{"formula": "PbCdSe2", "sg": "P3m1", "xc": "GGA-PBE", "cell volume [Å³]": 139.1, "number of atoms in the cell": 4, "volume per atom [Å³]": 34.77}
{"formula": "La4Te3SeCl4", "sg": "Fmm2", "xc": "r2SCAN+D3(BJ)", "cell volume [Å³]": 1725, "number of formula units Z": 4}
{"formula": "La4Ti3O12", "sg": "R-3", "xc": "r²SCAN", "cell volume (hexagonal axes) [Å³]": 702.3, "number of atoms in the cell": 57}
{"formula": "GdPt5", "sg": "F-43m", "xc": "r²SCAN", "cell volume [Å³]": 420.2, "number of atoms in the cell": 24, "volume per atom [Å³]": 17.51}
{"formula": "Au2In2SnSb", "sg": "P-4m2", "xc": "MACE-MPA-0 (machine-learned potential)", "cell volume (Z = 1) [Å³]": 155.0}
{"formula": "In3GaTeSe3", "sg": "R3m", "xc": "r2SCAN+D3(BJ)", "cell volume (hexagonal axes) [Å³]": 712.7, "number of formula units Z": 3}
{"formula": "Sc4SiC2S", "sg": "P-6m2", "xc": "r²SCAN", "cell volume [Å³]": 127.7, "number of formula units Z": 1}
{"formula": "Cd4MgSTe2Se2", "sg": "C2/m", "xc": "PET-OMat-S (machine-learned potential)", "cell volume (20 atoms) [Å³]": 497.1, "volume per atom [Å³]": 24.86}
{"formula": "Sc2S2BrI", "sg": "Pmm2", "xc": "DFT-LDA", "cell volume [Å³]": 153.2, "number of atoms in the cell": 6}
{"formula": "BaCu2Ge", "sg": "P6_3/mmc", "xc": "SevenNet-l3i5 (machine-learned potential)", "cell volume [Å³]": 179.4, "number of formula units Z": 2}
{"formula": "Na2TaNbO6", "sg": "R-3", "xc": "MACE-MPA-0+D3(BJ) (machine-learned potential)", "cell volume (hexagonal axes) [Å³]": 361.4, "number of formula units Z": 3, "volume per atom [Å³]": 12.05}
{"formula": "YPtSb", "sg": "F-43m", "xc": "r²SCAN", "cell volume [Å³]": 285.5, "number of atoms in the cell": 12, "volume per atom [Å³]": 23.79}